DFT results

## Mn₂Rb₇F₁₁ in I4/mmm, no. 139
r²SCAN results
total spin moment per formula unit: 0.00 μB

## K2SnS3 in P-1
r2SCAN+rVV10 results
total spin moment per formula unit: 0.00 μB

## Al₂GeO₅ in C2/c, no. 15
r²SCAN results
total spin moment per formula unit: 0.00 μB

## MgLuO₂F in P6₃/mmc, no. 194
HSE results
total spin moment per formula unit: 0.00 μB

## Y₂BaSi₂O₇F₂ in P-1, no. 2
r²SCAN results
total spin moment per formula unit: 0.00 μB

## NbRuCa₂O₆ in I4/m, no. 87
GGA-PBE results
remark: another spin order may be lower
total spin moment per formula unit: 1.0 μB

## Zr₂EuBaO₆ in P4/mmm, no. 123
r²SCAN results
total spin moment per formula unit: 7.0 μB

## NbCuLi₂S₄ in P-42m, no. 111
r²SCAN results
total spin moment per formula unit: 0.00 μB

## low-temperature monoclinic bismuth(III) phosphate
r²SCAN results
total spin moment per formula unit: 0.00 μB

## ZrRbAsSe in R3m, no. 160
r²SCAN results
total spin moment per formula unit: 0.00 μB

## PdRu₃ in P-6m2, no. 187
r²SCAN results
total spin moment per formula unit: 0.00 μB

## BaNd2Ir2H12Te in P21/m
r²SCAN results
remark: 4f moments left out
total spin moment per formula unit: 0.00 μB